Task: estimate the DFT (r2SCAN) result for C15 Pt<sub>2</sub>Pu.
Answer: density of states at the Fermi energy 0.90 per eV per atom

Q: What does r²SCAN shifted to the HSE06 gap give for K2TiSi6O15 (P-1)?
A: The RI at 589 nm (vibration direction 8° from a) is 1.62, the 589 nm refractive index along an indicatrix axis inclined at 43° to b is 1.63 and the refractive index at 589 nm at 28° to the c axis is 1.65.

Task: estimate the DFT (r2SCAN) result for Pd<sub>5</sub>Ni<sub>2</sub>La<sub>5</sub> (C2/m) (remark: metallic, and in good metals electrons carry most of the heat).
Answer: B/G 5.04, longitudinal elastic wave velocity (v<sub>l</sub>) 3.49 km/s, transverse elastic wave velocity v<sub>t</sub> 1.38 km/s, average elastic wave velocity v<sub>m</sub> 1.56 km/s, θ<sub>Debye</sub> 164 K and minimum phonon thermal conductivity 0.43 W/m·K

Task: estimate the r²SCAN shifted to the HSE06 gap result for Sc<sub>2</sub>Ag<sub>3</sub>YS<sub>6</sub> (C2/m).
Answer: refractive index at 589 nm for light polarized along b 2.66, refractive index at 589 nm at 6° to the c axis 2.71 and refractive index nearly perpendicular to (100) at a wavelength of 589 nm 2.83

Task: estimate the DFT (r2SCAN) result for In<sub>3</sub>Sr<sub>2</sub>Ge (Cm).
Answer: worst-axis ρ<sub>0λ</sub> 42.0 ×10⁻¹⁶ Ω m²

Task: estimate the r²SCAN+D3(BJ)-ATM result for a substitutional sodium impurity at the zirconium site (8-fold site) in Zr<sub>3</sub>GeO<sub>8</sub> (I-42m) (1 out of 6).
Answer: calculated largest gap near E<sub>F</sub> 3.685 eV and calculated occupied-unoccupied gap 0.093 eV

Task: estimate the DFT (r2SCAN) result for La3YMn4Si4 (P4mm).
Answer: density of states at the Fermi energy 0.27 per eV per atom

Task: estimate the DFT (r2SCAN) result for ScAc<sub>3</sub>P<sub>2</sub>N<sub>6</sub> (P-3m1).
Answer: E(VB) − E(VB−1) 0.49 eV

Q: What does MACE-MPA-0 (machine-learned potential) give for Ti<sub>4</sub>N<sub>5</sub> (C2/m)?
A: The heat of formation is -1.56 eV/atom.

Q: What does hybrid DFT (HSE06) give for RbNiBr3 (P63/mmc)?
A: The calculated energy band gap is 3.62 eV.

Q: What does DFT (r2SCAN) give for Ga<sub>3</sub>PtRu<sub>2</sub>Sc<sub>3</sub> (P-62m)?
A: The density of states at the Fermi energy is 0.60 per eV per atom.

Q: What does DFT (r2SCAN) give for ScBiO<sub>3</sub> (R3m) (remark: signs depend on the cell's orientation)?
A: The ionic Pockels tensor component r<sub>33</sub>^ion is 5.93 pm/V, the ionic Pockels tensor component r<sub>51</sub>^ion is 3.49 pm/V, the ionic Pockels tensor component r<sub>13</sub>^ion is 2.84 pm/V and the ionic Pockels tensor component r<sub>22</sub>^ion is 1.23 pm/V.

Q: What does r²SCAN+SOC give for Pt<sub>3</sub>BaB<sub>2</sub> (P6/mmm)?
A: The electronic DOS in a window of about ±0.2 eV centered on the Fermi energy is 0.379 states/eV per atom.

Task: estimate the r²SCAN+rVV10 result for La6YTe8 (Fm-3m).
Answer: density of states at the Fermi level with spin-orbit coupling 0.53 per eV per atom

Task: estimate the r²SCAN + spin-orbit coupling result for ordered Ga<sub>0.5</sub>Al<sub>0.5</sub>Sb (P-4m2) (remark: The undoped crystal's own electrons and holes change the coefficient by 10 μV/K or more up to 10¹⁸ per cm³ at 600 K and up to 10¹⁹ at 900 K, and the second set's often at heavier doping and lower temperature too. Those values hang on the gap, and on giving electrons and holes the same relaxation time. r2SCAN usually makes a gap too narrow. HSE06 gives these bands a gap of 0.86 eV).
Answer: Seebeck coefficient S<sub>a</sub> of the undoped material at 300 K -407 μV K⁻¹, Seebeck coefficient S<sub>a</sub> of the undoped material at 600 K -224 μV K⁻¹, Seebeck coefficient S<sub>a</sub> of the undoped material at 900 K -167 μV K⁻¹, Seebeck coefficient along c at zero doping and T = 300 K -427 μV K⁻¹, Seebeck coefficient along c at zero doping and T = 600 K -214 μV K⁻¹ and Seebeck coefficient along c at zero doping and T = 900 K -142 μV K⁻¹

Task: estimate the derived from HSE06, and from the study of self-trapping (r²SCAN+rVV10, with the carrier's self-interaction removed), with any spin-orbit correction result for K<sub>19</sub>InSnC<sub>11</sub>N<sub>22</sub> (P1).
Answer: calculated energy gap, corrected for any spin-orbit coupling, minus the depth of the self-trapped hole (STH) state measured from the VBM 1.46 eV